{"compound": "Sc3NiAu2", "space_group": "P4/mmm, tetragonal", "method": "PBEsol", "unit-cell volume (Z = 1) [Å³]": 106.3}
{"compound": "MgGa2SnN4", "space_group": "Pmn21, orthorhombic", "method": "r2SCAN+rVV10", "volume of the unit cell [Å³]": 200.2, "number of atoms in the cell": 16}
{"compound": "chlorine pentafluoride", "space_group": "I4, tetragonal", "method": "r2SCAN", "volume of the unit cell [Å³]": 174.8, "number of atoms in the cell": 12}
{"compound": "Rb2ScInO4", "space_group": "P-3m1", "method": "HSE06", "cell volume V (Z = 1) [Å³]": 120.3, "volume per atom [Å³]": 15.04}
{"compound": "BaLaSb", "space_group": "P4/nmm, tetragonal", "method": "r2SCAN+rVV10", "volume of the unit cell (6 atoms) [Å³]": 229.9}
{"compound": "Ba2PdAu", "space_group": "P21/m, monoclinic", "method": "r2SCAN", "cell volume (Z = 2) [Å³]": 257.5, "volume per atom [Å³]": 32.19}
{"compound": "SrPd2Si2", "space_group": "I4/mmm, tetragonal", "method": "HSE03", "unit cell volume (10 atoms) [Å³]": 184.8, "volume per atom [Å³]": 18.48}
{"compound": "ordered InTe0.5Se0.5", "space_group": "R3m, rhombohedral", "method": "PBE+D3(BJ)", "unit-cell volume (hexagonal axes) [Å³]": 386.8, "number of atoms in the cell": 12}
{"compound": "Fe4Mo3O13", "space_group": "P1", "method": "r2SCAN+U", "cell volume V (20 atoms) [Å³]": 502.4, "volume per atom [Å³]": 25.12}
{"compound": "NiWP2", "space_group": "P63/mmc, hexagonal", "method": "LDA", "volume of the conventional unit cell [Å³]": 104.2, "number of formula units Z": 2}
{"compound": "Cr6N2AsP", "space_group": "I-42m, tetragonal", "method": "PET-OMat-S (machine-learned potential)", "volume of the conventional unit cell (20 atoms) [Å³]": 217.2, "volume per atom [Å³]": 10.86}
{"compound": "SrAgCuSi2", "space_group": "F222, orthorhombic", "method": "PBEsol", "volume of the unit cell [Å³]": 364.6, "number of formula units Z": 4}
{"compound": "Ir4NiAu", "space_group": "P4/mmm", "method": "HSE06", "conventional cell volume (Z = 1) [Å³]": 84.22}
{"compound": "BaSrBe4N4", "space_group": "P4/mmm, tetragonal", "method": "r2SCAN+rVV10", "unit cell volume [Å³]": 103.2, "number of atoms in the cell": 10}
{"compound": "ScCoGa5", "space_group": "P4/mmm", "method": "r2SCAN", "unit-cell volume [Å³]": 110.3, "number of formula units Z": 1}
{"compound": "NaMo3Te3", "space_group": "P63/m, hexagonal", "method": "r2SCAN", "volume of the unit cell (14 atoms) [Å³]": 352.0}
{"compound": "Pt5SnP", "space_group": "P4/mmm", "method": "PBEsol", "cell volume (Z = 1) [Å³]": 109.7}
{"compound": "ScIr2Al3", "space_group": "P6/mmm", "method": "r2SCAN", "unit cell volume (6 atoms) [Å³]": 97.30}
{"compound": "In6GaP2Sb5", "space_group": "R3m, rhombohedral", "method": "PBEsol", "volume of the unit cell (hexagonal axes) [Å³]": 1307, "number of atoms in the cell": 42, "volume per atom [Å³]": 31.11}
{"compound": "K2LiMnH6", "space_group": "P-3m1", "method": "PET-OMat-S (machine-learned potential)", "unit cell volume (10 atoms) [Å³]": 139.0}
{"compound": "SrYPd2", "space_group": "Pmmn, orthorhombic", "method": "LDA", "volume of the unit cell [Å³]": 184.2, "number of atoms in the cell": 8, "volume per atom [Å³]": 23.03}
{"compound": "rubidium germanium bromide", "space_group": "Cc, monoclinic", "method": "r2SCAN+rVV10", "conventional cell volume (20 atoms) [Å³]": 678.2, "volume per atom [Å³]": 33.91}
{"compound": "HfMo3C4", "space_group": "Cmmm, orthorhombic", "method": "PBEsol", "volume of the unit cell (16 atoms) [Å³]": 169.4}
{"compound": "MgHg2STeSe", "space_group": "Cm, monoclinic", "method": "MACE-MPA-0 (machine-learned potential)", "unit-cell volume [Å³]": 726.3, "number of atoms in the cell": 24, "volume per atom [Å³]": 30.26}